Computed values

formula, symmetry, theory, result
Ca3Cu2Ga9, Immm, r2SCAN, 44 component of the elastic stiffness tensor in Voigt notation 59.9 GPa; 55 component of the elastic stiffness tensor in Voigt notation 42.4 GPa
NbWRh6, P-6m2, r2SCAN, 11 component of the elastic stiffness tensor in Voigt notation 497 GPa; 12 component of the elastic stiffness tensor in Voigt notation 186 GPa; 13 component of the elastic stiffness tensor in Voigt notation 182 GPa; 33 component of the elastic stiffness tensor in Voigt notation 555 GPa; 44 component of the elastic stiffness tensor in Voigt notation 125 GPa
Ca2Pt3Si5, Ibam, r2SCAN, 11 component of the elastic stiffness tensor in Voigt notation 225 GPa; 12 component of the elastic stiffness tensor in Voigt notation 103 GPa; 13 component of the elastic stiffness tensor in Voigt notation 97.1 GPa; 22 component of the elastic stiffness tensor in Voigt notation 187 GPa; 23 component of the elastic stiffness tensor in Voigt notation 105 GPa; 33 component of the elastic stiffness tensor in Voigt notation 172 GPa
bcc radium, -, r2SCAN, 11 component of the elastic stiffness tensor in Voigt notation 10.0 GPa; 12 component of the elastic stiffness tensor in Voigt notation 6.3 GPa; 44 component of the elastic stiffness tensor in Voigt notation 9.7 GPa
YRhB4, Pbam, r2SCAN, 11 component of the elastic stiffness tensor in Voigt notation 480 GPa; 12 component of the elastic stiffness tensor in Voigt notation 106 GPa; 13 component of the elastic stiffness tensor in Voigt notation 104 GPa; 22 component of the elastic stiffness tensor in Voigt notation 476 GPa; 23 component of the elastic stiffness tensor in Voigt notation 108 GPa; 33 component of the elastic stiffness tensor in Voigt notation 399 GPa
MnPd5Al, P4/mmm, r2SCAN, 11 component of the elastic stiffness tensor in Voigt notation 198 GPa; 12 component of the elastic stiffness tensor in Voigt notation 108 GPa; 13 component of the elastic stiffness tensor in Voigt notation 137 GPa; 33 component of the elastic stiffness tensor in Voigt notation 179 GPa; 44 component of the elastic stiffness tensor in Voigt notation 67.6 GPa; 66 component of the elastic stiffness tensor in Voigt notation 66.3 GPa
γ-lithium iron dioxide, I4_1/amd, r2SCAN+U, 11 component of the elastic stiffness tensor in Voigt notation 293 GPa; 12 component of the elastic stiffness tensor in Voigt notation 129 GPa; 13 component of the elastic stiffness tensor in Voigt notation 93.2 GPa; 33 component of the elastic stiffness tensor in Voigt notation 144 GPa; 44 component of the elastic stiffness tensor in Voigt notation 108 GPa; 66 component of the elastic stiffness tensor in Voigt notation 127 GPa
filled skutterudite CeFe4P12, Im-3, r2SCAN, 11 component of the elastic stiffness tensor in Voigt notation 375 GPa; 12 component of the elastic stiffness tensor in Voigt notation 65.6 GPa; 44 component of the elastic stiffness tensor in Voigt notation 140 GPa
CaLaMgGa, F-43m, r2SCAN, 11 component of the elastic stiffness tensor in Voigt notation 60.6 GPa; 12 component of the elastic stiffness tensor in Voigt notation 29.4 GPa; 44 component of the elastic stiffness tensor in Voigt notation 36.8 GPa
ordered GeTe0.5S0.5, P2_1/m, r2SCAN, 46 component of the elastic stiffness tensor in Voigt notation -1.5 GPa
ordered Mg0.8Zn0.2O, C2/m, r2SCAN, 44 component of the elastic stiffness tensor in Voigt notation 133 GPa; 55 component of the elastic stiffness tensor in Voigt notation 120 GPa; 66 component of the elastic stiffness tensor in Voigt notation 99.6 GPa; 15 component of the elastic stiffness tensor in Voigt notation 9.2 GPa; 25 component of the elastic stiffness tensor in Voigt notation 18.4 GPa; 35 component of the elastic stiffness tensor in Voigt notation -27.2 GPa
Pd12ZnBi3, P4/mmm, r2SCAN, 11 component of the elastic stiffness tensor in Voigt notation 197 GPa; 12 component of the elastic stiffness tensor in Voigt notation 122 GPa; 13 component of the elastic stiffness tensor in Voigt notation 126 GPa; 33 component of the elastic stiffness tensor in Voigt notation 186 GPa; 44 component of the elastic stiffness tensor in Voigt notation 57.3 GPa; 66 component of the elastic stiffness tensor in Voigt notation 46.3 GPa
BOS, Pm, r2SCAN+rVV10, 11 component of the elastic stiffness tensor in Voigt notation 30.0 GPa; 12 component of the elastic stiffness tensor in Voigt notation 2.9 GPa; 13 component of the elastic stiffness tensor in Voigt notation 14.0 GPa; 22 component of the elastic stiffness tensor in Voigt notation 541 GPa; 23 component of the elastic stiffness tensor in Voigt notation 3.0 GPa; 33 component of the elastic stiffness tensor in Voigt notation 32.1 GPa
CaAu2Sb, Pmmm, r2SCAN, 11 component of the elastic stiffness tensor in Voigt notation 61.6 GPa; 12 component of the elastic stiffness tensor in Voigt notation 33.6 GPa; 13 component of the elastic stiffness tensor in Voigt notation 27.8 GPa; 22 component of the elastic stiffness tensor in Voigt notation 157 GPa; 23 component of the elastic stiffness tensor in Voigt notation 89.0 GPa; 33 component of the elastic stiffness tensor in Voigt notation 147 GPa
Sr2ZnBiP, Cmc21, r2SCAN+rVV10, 44 component of the elastic stiffness tensor in Voigt notation 14.7 GPa; 55 component of the elastic stiffness tensor in Voigt notation 36.1 GPa; 66 component of the elastic stiffness tensor in Voigt notation 31.8 GPa
vacancy-ordered double perovskite potassium hexachlorotitanate(IV), Fm-3m, r2SCAN+rVV10, 11 component of the elastic stiffness tensor in Voigt notation 29.9 GPa; 12 component of the elastic stiffness tensor in Voigt notation 16.3 GPa; 44 component of the elastic stiffness tensor in Voigt notation 14.4 GPa